DFT results

Compound; Space group; System; Method; Calculated E_gap [eV]
YGaAl2N4; #12; constrained to the InGaAl2N4 lattice; HSE; 3.01